According to r²SCAN, a neutral B vacancy in AlB2-type YB2 in P6/mmm (B-rich) has a unrelaxed formation energy of 3.72 eV.
At the r²SCAN level, a FeRhPdZn(110) slab in F-43m (8.4 Å slab) (remark: doubtful) shows a spin polarisation near the Fermi level of -60.88 %.
According to r²SCAN, Ta8VGa2 in C2/m has a mean Bader basin volume (Ta) of 17.6 Å³, a mean Bader basin volume (V) of 12.3 Å³ and a mean Bader basin volume (Ga) of 17.3 Å³.
According to PBEsol, Ti3Si in P42/n has a net moment of 0.00 μB per atom.
According to r²SCAN, Sr2Pa2O5Se2 in I4/mmm has an electrons per atom (filled shells, Pa 6d) of 1.7, a band centre from the valence band top (filled shells, Pa 6d) of -4.08 eV, an electrons per atom (filled shells, Pa 5f) of 1.5, a band centre from the valence band top (filled shells, Pa 5f) of -2.82 eV, an electrons per atom (filled shells, O 2p) of 4.7 and a band centre from the valence band top (filled shells, O 2p) of -3.37 eV.
At the r2SCAN+rVV10 level, Au(100) on an In4Sn3O12(001) substrate (remark: this method failed a lab check: work of separation) shows a work of separation of 1.12 J/m².
According to r²SCAN, Ba4Ir2O9 in P-3m1 has a vibrational free energy (50 K) of 50 meV/atom, a vibrational free energy (100 K) of 47 meV/atom, a vibrational free energy (200 K) of 32 meV/atom, a vibrational free energy (298 K) of 8 meV/atom, a vibrational free energy (600 K) of -103 meV/atom and a vibrational free energy (1000 K) of -309 meV/atom.
At the r²SCAN level, Ba2NiIrIn4 in Amm2 shows a states at the Fermi level of 0.51 per eV per atom.
According to r²SCAN, AlB2-type BaGa2 in P6/mmm has a mean Bader basin volume (Ba) of 29.9 Å³ and a mean Bader basin volume (Ga) of 28.4 Å³.
According to BEEF-vdW, Sr2Ir3CuGe4 in C222 has a density of states within about 0.4 eV of the Fermi level of 0.591 states/eV per atom.
At the r²SCAN level, Al2(Se2O5)(SeO3)2 in Pc (remark: without LO-TO splitting) shows a top optical phonon of 913 cm⁻¹.
At the MACE-MPA-0 (machine-learned potential) level, NaMgIrH6 in F-43m shows a longitudinal speed of sound in a polycrystal of 4.679 km/s, a transverse speed of sound in a polycrystal of 2.667 km/s and an elastic Debye temperature of 423.4 K.
According to r2SCAN+rVV10, C17H16O3S in P-1 has an energy above hull of 186 meV/atom, a cohesive energy of 5.03 eV/atom and a density of 1.48 g/cm³.
According to r²SCAN, Ca2Pt5Si2 in P4/mmm has a reflectance (450 nm) of 60 %, a reflectance (550 nm) of 66 %, a reflectance (633 nm) of 64 % and a reflectance (650 nm) of 64 %.
According to optB88-vdW, a Sc2TiZn6(10-10) slab in P6/mmm (19.2 Å slab) (remark: doubtful) has a work function of 3.52 eV.
According to r²SCAN, Ba2Pd12Si7 in P-6 has an absorption of a small sphere in water (400 to 700 nm) of 20 μm²/μm³ and an absorption of a small sphere in water (700 to 1350 nm) of 4.9 μm²/μm³.